Computed values

Compound & Symmetry & System & observed & Functional & Remark & Result \\
\hline
Au1 Ca4 Pt3 & P4/mmm & - & - & r2SCAN & metallic, and in good metals electrons carry most of the heat & bulk/shear modulus ratio 2.28; longitudinal sound velocity vL 3.55 km/s; transverse sound velocity 1.87 km/s; mean sound velocity vm 2.09 km/s; Debye temperature 223 K; κL,min 0.52 W/m·K \\
Zn2TeSe & R3m & self-trapped hole & - & r2SCAN+rVV10 & no self-trapped carrier was found & energy gain upon self-trapping 0.00 eV \\
Eu2 F1 K1 O10 Si4 & P2_1/c & - & - & r2SCAN & - & energy above the convex hull 0.0 meV atom⁻¹; atomization energy per atom 6.09 eV atom⁻¹; volumetric mass density 4.06 g cm⁻³ \\
Al8 Ir1 Zr2 & P4/mmm & - & - & r2SCAN & - & electric field gradient Vzz at Zr -1.30 ×10²¹ V/m²; EFG asymmetry (Zr) 0.00; magnitude of the Zr quadrupole coupling constant 5.54 MHz; max. NQR freq. (Zr) 1.66 MHz \\
S1 Sb2 Se1 Te2 & P-1 & - & - & PBEsol & - & volume per atom 28.6 Å³ per atom \\
Ga1 Ni1 Pd6 & Cmmm & - & - & r2SCAN & - & nearest-neighbour bond length d(Pd–Ga) 2.51 Å; nearest-neighbour bond length d(Ni–Pd) 2.57 Å \\
Fe1 Mn2 Ni1 & Pmm2 & - & - & HSE06 & - & min. optical phonon freq. at Γ (imag. as negative) 146.7 1/cm \\
Au2 Pd3 Sc1 & Cmmm & - & - & r2SCAN & - & real part of the dielectric function at 633 nm 4.1; ε2 at 633 nm 20 \\
Cl6 Cs3 Mo1 & P-31c & - & - & r2SCAN+U+rVV10 & - & magnitude of the Cl quadrupole coupling constant 20.9 MHz; max. NQR freq. (Cl) 10.4 MHz \\
As(0001) contact to ZrNCl monolayer & - & - & - & r2SCAN+rVV10 & - & unrelaxed interfacial cleavage energy 0.216 J/m²; sheet-to-surface distance 3.42 Å; work function Φ of the contact 4.38 eV; E_vac(with sheet) − E_vac(without sheet) 0.390 eV \\
Cr1 Hf1 O6 Sn1 & P-31c & - & - & r2SCAN+U & - & electric field gradient Vzz at Cr 8.73 ×10²¹ V/m²; EFG asymmetry (Cr) 0.00; magnitude of the Cr quadrupole coupling constant 31.7 MHz; max. NQR freq. (Cr) 15.8 MHz; electric field gradient Vzz at Hf 16.2 ×10²¹ V/m²; EFG asymmetry (Hf) 0.00 \\
Co4 Ga5 Mg1 & P4/mmm & - & - & r2SCAN & - & ΔHf -0.14 eV atom⁻¹ \\
H2 Hg1 O4 P1 & P2_1/c & - & density 4.7 g/cm³ (single crystal) & r2SCAN+rVV10 & - & volumetric mass density 5.08 g cm⁻³; energy relative to competing phases 14 meV atom⁻¹; atomization energy per atom 4.07 eV atom⁻¹ \\
FeIr3Al4 & P4/mmm & - & - & r2SCAN & - & nearest-neighbour bond length d(Fe–Al) 2.47 Å; nearest-neighbour bond length d(Ir–Al) 2.57 Å \\
KFe(SO5)(SO4) & P21/m & - & - & r2SCAN+U & - & energy above the convex hull 124 meV atom⁻¹; volumetric mass density 2.74 g cm⁻³ \\
MgSnAsP & Cc & electrons & - & HSE06+SOC & - & 900 K Seebeck coefficient when doped to 1e+18 carriers per cubic centimeter -436 μV K⁻¹; 900 K Seebeck coefficient when doped to 1e+19 carriers per cubic centimeter -259 μV K⁻¹; 900 K Seebeck coefficient when doped to 1e+20 carriers per cubic centimeter -182 μV K⁻¹ \\
Al2 Ba5 Er2 O13 Zr1 & P6_3/mmc & (10-10)-oriented surface, terminated by Al2O (out of Ba3Er2Al2O3), with half a layer of O, Ba3Er2O2 (out of Ba3Er2Al2O3) and 4 O beneath, from the bulk band edges & - & HSE06 & 4f levels left out & surface ionization potential (IP) 5.11 eV \\
Al1 Pd2 Sr1 Zn1 & I-4m2 & - & - & r2SCAN & - & real part of the dielectric function at 633 nm -14; ε2 at 633 nm 10 \\
Hf15SiO32 & P1 & - & - & r2SCAN & - & conduction-band density-of-states effective mass 7.2 m₀; effective DOS Nc (T = 300 K) 4.8e+20 per cm³; energy of the next conduction band above the lowest one 0.04 eV; hole effective mass mh* 7.5 m₀; density of states effective mass of holes 8.1 m₀; valence-band effective DOS at 300 K 5.7e+20 per cm³ \\
Sc4 Se3 Si1 & P2/c & - & - & r2SCAN & - & elastic constant C11 151 GPa; elastic constant C12 42.7 GPa; elastic constant C13 55.3 GPa; elastic constant C22 150 GPa; elastic constant C23 52.8 GPa; elastic constant C33 140 GPa \\
Ag2 O4 Pu1 & Cmmm & - & - & r2SCAN+U & - & n(Ag 4d) per atom summed over filled states 9.7; Ag 4d-band center vs. VBM (occupied states) -2.73 eV; n(Pu 6d) per atom summed over filled states 1.6; Pu 6d-band center vs. VBM (occupied states) -4.48 eV; n(Pu 5f) per atom summed over filled states 4.8; Pu 5f-band center vs. VBM (occupied states) -2.62 eV \\
ScMgAu2 & Fm-3m & - & - & r2SCAN & - & real part of the dielectric function at 633 nm -6.7; ε2 at 633 nm 5.5 \\
Ag2 Cs1 S4 Ta1 & Ama2 & - & - & r2SCAN+rVV10 & - & conduction-band density-of-states effective mass 5.9 m₀; effective DOS Nc (T = 300 K) 3.6e+20 per cm³; energy of the next conduction band above the lowest one 0.00 eV; hole effective mass mh* 1.8 m₀; density of states effective mass of holes 5.4 m₀; valence-band effective DOS at 300 K 3.2e+20 per cm³ \\
Fm-3m BaS(100) on P6322 BaAl2O4(0001) & - & - & - & r2SCAN+rVV10 & - & separation work 1.35 J/m²; d_min (film–substrate) 2.33 Å; potential step due to the interface dipole -0.94 eV \\